{"formula": "berndtite (SnS2)", "sg": "P-3m1", "case": "O_S, at the defect's most favorable μ limit", "xc": "r2SCAN+rVV10 with HSE06 band edges", "remark": "further charges may be stable", "defect formation enthalpy with the Fermi energy at midgap [eV]": 0.70}
{"formula": "Cd3Te2Se", "sg": "Cc", "case": "V on Cd's site, site 4a at 0 0.08 0, in the growth that favours it most", "xc": "r2SCAN+rVV10 with HSE06 band edges", "defect formation enthalpy with the Fermi energy at midgap [eV]": 1.20}
{"formula": "Mg2SnSiAs4", "sg": "I-4", "case": "Al_Si, at the defect's most favorable μ limit", "xc": "r2SCAN+rVV10 with HSE06 band edges", "defect formation enthalpy with the Fermi energy at midgap [eV]": 0.33}
{"formula": "Ba3TiS5", "sg": "I4/mcm", "case": "Al_Ti, at the defect's most favorable μ limit", "xc": "r2SCAN+rVV10 with HSE06 band edges", "remark": "further charges may be stable", "defect formation enthalpy with the Fermi energy at midgap [eV]": -0.33}
{"formula": "bixbyite Sc2O3", "case": "Ru_i, at the defect's most favorable μ limit", "xc": "r2SCAN with HSE06 band edges", "remark": "further charges may be stable", "defect formation enthalpy with the Fermi energy at midgap [eV]": 3.68}
{"formula": "CaY2S4", "sg": "Pnma", "case": "Ca_i, at the defect's most favorable μ limit", "xc": "r2SCAN with HSE06 band edges", "remark": "further charges may be stable", "defect formation enthalpy with the Fermi energy at midgap [eV]": 1.26}
{"formula": "2H-MoS2", "sg": "P63/mmc", "case": "Be_Mo, at the defect's most favorable μ limit", "xc": "r2SCAN+rVV10 with HSE06 band edges", "remark": "further charges may be stable", "defect formation enthalpy with the Fermi energy at midgap [eV]": 3.97}
{"formula": "Al2O3", "sg": "Pna21", "case": "Al_i, at the defect's most favorable μ limit", "xc": "r2SCAN with HSE06 band edges", "remark": "further charges may be stable", "defect formation enthalpy with the Fermi energy at midgap [eV]": -0.51}
{"formula": "Rb2Pd3Se4", "sg": "Fddd", "case": "O_Se, at the defect's most favorable μ limit", "xc": "r2SCAN+rVV10 with HSE06 band edges", "defect formation enthalpy with the Fermi energy at midgap [eV]": 0.94}
{"formula": "KPO3", "sg": "P21/c", "case": "F_O, Wyckoff position 4e (0.27, 0.55, 0.03), at the chemical potential limit most favorable to the defect", "xc": "r2SCAN with HSE06 band edges", "defect formation enthalpy with the Fermi energy at midgap [eV]": 0.95}
{"formula": "chalcopyrite ZnGeAs2", "case": "Ge_i, at the defect's most favorable μ limit", "xc": "r2SCAN with HSE06 band edges", "defect formation enthalpy with the Fermi energy at midgap [eV]": 3.46}
{"formula": "Ba2WO3F4", "sg": "Cc", "case": "v_Ba, 4a site, fractional coordinates 0, 0.12, 0, growth limit where the defect forms most readily", "xc": "r2SCAN with HSE06 band edges", "defect formation enthalpy with the Fermi energy at midgap [eV]": 2.84}